Sb_Te in BaTe4O9 in C2/c, monoclinic (Wyckoff site 8f, x = 0.2, y = 0.02, z = 0.45, optimal growth conditions for forming this defect) was studied in r²SCAN with HSE06 band edges (remark: further charges may be stable), where its E_f(q = +1, EF = E_VBM) equals -0.07 eV and its E_f(q = -1, EF = E_VBM) equals 2.89 eV.
Vac_Zn in Cu2ZnSiSe2S2 in C2, monoclinic (defect formation energy minimized over growth conditions) was studied in r²SCAN with HSE06 band edges (remark: further charges may be stable), where its E_f(q = -1, EF = E_VBM) equals 2.15 eV and its E_f(q = -2, EF = E_VBM) equals 2.53 eV.
Ag_Ca in Ca2AgBiS4 in Fmm2, orthorhombic (defect formation energy minimized over growth conditions) was studied in r²SCAN with HSE06 band edges (remark: further charges may be stable), where its E_f(q = 0, EF = E_VBM) equals 0.48 eV and its E_f(q = -1, EF = E_VBM) equals 0.68 eV.
Zr on Ho's site in CsK2Ho(PO4)2 in P-3m1 (in the growth that favours it most) was studied in r²SCAN with HSE06 band edges, where its E_f(q = +1, EF = E_VBM) equals -3.75 eV, its E_f(q = 0, EF = E_VBM) equals 1.35 eV, its E_f(q = -1, EF = E_VBM) equals 7.63 eV and its E_f(q = -2, EF = E_VBM) equals 14.75 eV.
Within r²SCAN with HSE06 band edges, Vac_Sn in La3Ga5SnO14 in P321, trigonal (defect formation energy minimized over growth conditions) (remark: By its imaginary polar vibration the perfect crystal would distort at 0 K, and these numbers are for the undistorted form) is found to have an E_f(q = +1, EF = E_VBM) of 4.69 eV, an E_f(q = 0, EF = E_VBM) of 6.01 eV, an E_f(q = -1, EF = E_VBM) of 7.68 eV, an E_f(q = -3, EF = E_VBM) of 12.25 eV and an E_f(q = -4, EF = E_VBM) of 14.23 eV.
Within r²SCAN with HSE06 band edges, Li_Mg in ordered Mg0.8Cd0.2S in I-4m2, tetragonal (Wyck. 4e, frac. coords 0 0 0.4, defect's lowest-energy growth limit) is found to have an E_f(q = +1, EF = E_VBM) of 0.97 eV, an E_f(q = 0, EF = E_VBM) of 1.10 eV and an E_f(q = -1, EF = E_VBM) of 2.14 eV.
Within r²SCAN with HSE06 band edges, Sr_Zr in NASICON-type SrZr4(PO4)6 (Wyckoff 6c, x = 0, y = 0, z = 0.15, in the chemical potential limit that most favors the defect) (remark: further charges may be stable) is found to have an E_f(q = -1, EF = E_VBM) of 5.25 eV and an E_f(q = -2, EF = E_VBM) of 7.54 eV.
Vanadium substituting for copper in AgCuHgGeS4 in I-4, tetragonal (defect formation energy minimized over growth conditions) was studied in r²SCAN with HSE06 band edges (remark: further charges may be stable), where its E_f(q = +2, EF = E_VBM) equals -0.03 eV and its E_f(q = +1, EF = E_VBM) equals 0.81 eV.
Zn_Sn in ordered ZnSn0.5Si0.5As2 in I-4, tetragonal (defect formation energy minimized over growth conditions) was studied in r²SCAN with HSE06 band edges (remark: further charges may be stable), where its E_f(q = 0, EF = E_VBM) equals 1.43 eV, its E_f(q = -1, EF = E_VBM) equals 1.46 eV and its E_f(q = -2, EF = E_VBM) equals 1.55 eV.
Within r²SCAN with HSE06 band edges, Vac_Ti in Ca4TiN4 in P-1, triclinic (defect formation energy minimized over growth conditions) is found to have an E_f(q = +4, EF = E_VBM) of 0.43 eV, an E_f(q = +3, EF = E_VBM) of 1.13 eV, an E_f(q = +2, EF = E_VBM) of 1.94 eV, an E_f(q = +1, EF = E_VBM) of 2.98 eV, an E_f(q = -1, EF = E_VBM) of 6.29 eV and an E_f(q = -2, EF = E_VBM) of 8.08 eV.
Sc_Ta in B-tantala (defect formation energy minimized over growth conditions) was studied in r²SCAN with HSE06 band edges (remark: further charges may be stable), where its E_f(q = 0, EF = E_VBM) equals 4.00 eV, its E_f(q = -1, EF = E_VBM) equals 4.92 eV and its E_f(q = -2, EF = E_VBM) equals 6.07 eV.
Within r²SCAN+rVV10 with HSE06 band edges, interstitial Se in skippenite (Bi2TeSe2) in R-3m (in the growth that favours it most) (remark: further charges may be stable) is found to have an E_f(q = +1, EF = E_VBM) of 1.46 eV and an E_f(q = 0, EF = E_VBM) of 1.51 eV.
Within r²SCAN with HSE06 band edges, Vac_Al in BABF in P-62c, hexagonal (defect formation energy minimized over growth conditions) is found to have an E_f(q = -3, EF = E_VBM) of 14.31 eV.
H_i in Ba2BiSbO6 in R-3, rhombohedral (defect formation energy minimized over growth conditions) was studied in r²SCAN with HSE06 band edges, where its E_f(q = -1, EF = E_VBM) equals 4.46 eV.
F_Se in ordered ZnTe0.5Se0.5 in R3m, rhombohedral (defect formation energy minimized over growth conditions) was studied in r²SCAN+rVV10 with HSE06 band edges, where its E_f(q = +1, EF = E_VBM) equals 0.62 eV and its E_f(q = -1, EF = E_VBM) equals 2.88 eV.
N_P in Ca3Si8P14 in P21/c, monoclinic (Wyck. 4e, frac. coords 0.42 0.68 0.72, defect's lowest-energy growth limit) was studied in r²SCAN with HSE06 band edges, where its E_f(q = +1, EF = E_VBM) equals 1.65 eV, its E_f(q = 0, EF = E_VBM) equals 1.67 eV and its E_f(q = -2, EF = E_VBM) equals 4.65 eV.
Cd on Ge's site in CdGeN2 in I-42d (in equilibrium with the phases into which the crystal would decompose) was studied in r²SCAN with HSE06 band edges, where its E_f(q = +4, EF = E_VBM) equals 4.03 eV, its E_f(q = +3, EF = E_VBM) equals 3.92 eV, its E_f(q = +1, EF = E_VBM) equals 4.56 eV, its E_f(q = -1, EF = E_VBM) equals 6.24 eV and its E_f(q = -2, EF = E_VBM) equals 7.88 eV.
Within r²SCAN with HSE06 band edges, Vac_Nd in PbFCl-type NdSF (defect formation energy minimized over growth conditions) (remark: further charges may be stable) is found to have an E_f(q = +1, EF = E_VBM) of 1.90 eV, an E_f(q = -1, EF = E_VBM) of 3.95 eV, an E_f(q = -2, EF = E_VBM) of 5.13 eV and an E_f(q = -3, EF = E_VBM) of 6.37 eV.
Vac_Zn in La2ZnPdO6 in P21/c, monoclinic (μi fixed by the host's decomposition phases) was studied in r²SCAN with HSE06 band edges, where its E_f(q = +1, EF = E_VBM) equals 3.97 eV, its E_f(q = -1, EF = E_VBM) equals 4.47 eV and its E_f(q = -2, EF = E_VBM) equals 4.93 eV.
C on As's site in RhAs2 in P21/c (site 4e at 0.16 0.13 0.82, in the growth that favours it most) was studied in r²SCAN with HSE06 band edges, where its E_f(q = 0, EF = E_VBM) equals 3.65 eV and its E_f(q = -1, EF = E_VBM) equals 3.66 eV.
Fe_Zn in Cd2ZnSe2S in Cmc21, orthorhombic (defect formation energy minimized over growth conditions) was studied in r²SCAN+rVV10 with HSE06 band edges, where its E_f(q = +1, EF = E_VBM) equals -0.69 eV, its E_f(q = 0, EF = E_VBM) equals 0.24 eV and its E_f(q = -1, EF = E_VBM) equals 2.78 eV.
Mo_i in trigonal yttrium oxyfluoride (defect formation energy minimized over growth conditions) was studied in r²SCAN with HSE06 band edges (remark: further charges may be stable), where its E_f(q = 0, EF = E_VBM) equals 7.21 eV.
Vac_N in ordered Sc0.125Al0.875N in Cm, monoclinic (Wyck. 2a, frac. coords. 0.76 0 0.65, most defect-favoring growth limit) was studied in r²SCAN with HSE06 band edges (remark: further charges may be stable), where its E_f(q = +3, EF = E_VBM) equals -3.81 eV, its E_f(q = +2, EF = E_VBM) equals -2.97 eV, its E_f(q = +1, EF = E_VBM) equals -1.48 eV, its E_f(q = 0, EF = E_VBM) equals 2.16 eV, its E_f(q = -1, EF = E_VBM) equals 6.47 eV and its E_f(q = -2, EF = E_VBM) equals 11.66 eV.
Within r²SCAN with HSE06 band edges, F_O in clinopyroxene zinc metasilicate (Wyckoff site 8f, x = 0.12, y = 0.26, z = 0.13, optimal growth conditions for forming this defect) is found to have an E_f(q = +1, EF = E_VBM) of -2.80 eV, an E_f(q = 0, EF = E_VBM) of 1.68 eV and an E_f(q = -1, EF = E_VBM) of 6.64 eV.
Within r²SCAN with HSE06 band edges, Sb on Se's site in CoPSe in Pbca (in the growth that favours it most) (remark: further charges may be stable) is found to have an E_f(q = 0, EF = E_VBM) of 1.66 eV and an E_f(q = -1, EF = E_VBM) of 1.67 eV.
Within r²SCAN+rVV10 with HSE06 band edges, Cd_Zn in ordered Cd0.75Zn0.25Te in I-42m, tetragonal (defect formation energy minimized over growth conditions) is found to have an E_f(q = 0, EF = E_VBM) of 0.03 eV.
Be_B in kotoite-type magnesium orthoborate (defect formation energy minimized over growth conditions) was studied in r²SCAN with HSE06 band edges, where its E_f(q = +1, EF = E_VBM) equals 1.76 eV, its E_f(q = 0, EF = E_VBM) equals 2.31 eV and its E_f(q = -1, EF = E_VBM) equals 3.92 eV.
Pb_Bi in Ag2BiSbSe4 in Imma, orthorhombic (defect formation energy minimized over growth conditions) was studied in r²SCAN with HSE06 band edges, where its E_f(q = 0, EF = E_VBM) equals 0.16 eV and its E_f(q = -1, EF = E_VBM) equals 0.16 eV.
Vac_Sn in magnesium tin nitride in Pna21, orthorhombic (μi fixed by the host's decomposition phases) was studied in r²SCAN with HSE06 band edges, where its E_f(q = +4, EF = E_VBM) equals 2.73 eV, its E_f(q = +3, EF = E_VBM) equals 2.71 eV, its E_f(q = +2, EF = E_VBM) equals 3.13 eV, its E_f(q = 0, EF = E_VBM) equals 6.04 eV, its E_f(q = -1, EF = E_VBM) equals 8.67 eV and its E_f(q = -2, EF = E_VBM) equals 11.38 eV.
Within r²SCAN with HSE06 band edges, F_O in Mg5(BO3)3F in Pnma, orthorhombic (Wyckoff 8d, x = 0.01, y = 0.14, z = 0.81, optimal growth conditions for forming this defect) is found to have an E_f(q = +1, EF = E_VBM) of -2.59 eV, an E_f(q = 0, EF = E_VBM) of 2.79 eV and an E_f(q = -1, EF = E_VBM) of 7.43 eV.
Within r²SCAN with HSE06 band edges, Sc_Si in alpha-silicon nitride (Wyckoff 6c, x = 0.08, y = 0.51, z = 0, in the chemical potential limit that most favors the defect) (remark: further charges may be stable) is found to have an E_f(q = +1, EF = E_VBM) of 2.99 eV, an E_f(q = -1, EF = E_VBM) of 4.78 eV and an E_f(q = -2, EF = E_VBM) of 11.01 eV.
O_i in TiSn2O4 in P42/mbc, tetragonal (defect formation energy minimized over growth conditions) was studied in r²SCAN with HSE06 band edges (remark: further charges may be stable), where its E_f(q = 0, EF = E_VBM) equals 2.02 eV and its E_f(q = -2, EF = E_VBM) equals 4.10 eV.